Computed values

V₆GeAs (space group Pm3̄) by r²SCAN => V 3d projected DOS at the Fermi level (states/eV per V atom) 1.19, Ge 4s projected DOS at the Fermi level (states/eV per Ge atom) 0.009, Ge 4p projected DOS at the Fermi level (states/eV per Ge atom) 0.11, As 4s projected DOS at the Fermi level (states/eV per As atom) 0.007, As 4p projected DOS at the Fermi level (states/eV per As atom) 0.060
Sn2SiS4 (space group P21/c), (010) surface, ending in S over S and S, from the bulk band edges by r²SCAN+rVV10 => valence band maximum below the vacuum level 6.0 eV
SbSiTe₃ (space group R3̄) by HSE06 => enthalpy of formation -0.1 eV/atom
yttrium aluminum sulfide Y₆Al₃S₁₄ (space group P3) by r²SCAN => resistivity–mean free path product along the worst axis 596 ×10⁻¹⁶ Ω m², transport spin polarisation -82 %
Ni-Zn compound Ni₃Zn (space group I4/mmm) by r²SCAN => crystallographic density D_x 9.09 g/cc, energy relative to competing phases 21 meV atom⁻¹, cohesion energy 3.94 eV/atom, N(E_F) 0.75 per eV per atom
Mn-Ni-Al compound MnNiAl₂ (space group P4/mmm) by r²SCAN => ε″ (interband, 0.5 eV) 9.4, ε″ (interband, 0.75 eV) 4.4, ε″ (interband, 1 eV) 9.8, ε″ (interband, 1.25 eV) 14, ε″ (interband, 1.5 eV) 13, ε″ (interband, 2 eV) 12
magnesium cadmium zinc sulfide Mg₄CdZnS₆ (space group P2/m) by PBEsol => lowest ω_opt(Γ) (< 0 if imaginary) 68.89 cm-1, mean high-frequency relative permittivity 6.607, average lattice thermal conductivity at 300 K 1.656 W/m-K, κ_l,avg (300 K, no isotope scattering) 1.663 W/m-K, long-wavelength refractive index n_∞ averaged over polarisation directions 2.571
Pd-Ti-In compound Pd₂TiIn (space group P6₃/mmc) by r²SCAN => In 5p PDOS per atom integrated over occupied states 2.4, In 5p-band center vs. E_F (occupied states) -2.95 eV
YbO₂F₂ (space group C2/m) by r²SCAN+rVV10 shifted to the HSE06 gap => calculated energy difference ΔE (absorption onset minus band gap) 0.18 eV, energy at which direct absorption first reaches 10 per micrometre 2.56 eV, absorption coefficient at 589 nm from direct transitions 0.00 per μm, ideal solar cell efficiency for a 0.5 μm thick absorber with direct absorption only 10.4 %
r-BN (space group R3m) by r²SCAN + SOC => spin-orbit-induced spin splitting in the valence band 0.00 meV, energy separation of the spin-split conduction bands 0.00 meV
cobalt boride Co₅B₁₆ (space group Pmma), neutral boron vacancy, in the boron-rich limit, 2e position at fractional coordinates 0.25, 0, 0.21 by r²SCAN => ΔE_f without atomic relaxation 1.07 eV, change in total magnetic moment 0.0 Bohr magnetons
cerium platinum silicide CePtSi (space group I4₁md) by HSE06 => V/N 20 Å³/atom
Li-Pd-Be compound LiPd₆Be₅ (space group Immm) by r²SCAN => L* 79, CIE 1976 a* coordinate 1, b* coordinate in CIELAB colour space 3, chroma C* 3
strontium copper oxide SrCu₂O₂ (space group I4₁/amd) by r²SCANh => calculated bandgap energy 2.9 eV [experiment: band gap 3.3 eV (tetragonal, direct)]
Ta-Pt-Ga compound TaPt₈Ga₂ (space group C2/m) by r²SCAN => V/N 15 Å³/atom
AgSi₂P₃ (space group Cc) by r²SCAN+rVV10 => bulk elastic modulus 96 GPa